First-principles data

[r2SCAN+SOC] GaMnTi2 (space group P4/mmm): spin magnetisation = 0.30 T
[r2SCAN+SOC] Ni9YCa2 (space group R-3m): spin magnetisation = 0.17 T
[r2SCAN+SOC] CdMn2TiO6 (space group R3): spin magnetisation = 0.85 T
[r2SCAN+SOC] Cu4Ti3Ge4 (space group Immm): spin magnetisation = 0.10 T
[r2SCAN+SOC] FeVNb2 (space group P4/mmm): spin magnetisation = 0.06 T
[r2SCAN+SOC] CoMoP (space group P-62m): spin magnetisation = 0.06 T
[r2SCAN+SOC] orthorhombic FeMnP: spin magnetisation = 1.34 T
[r2SCAN+SOC] MnFe15 (space group Pm-3m): spin magnetisation = 2.19 T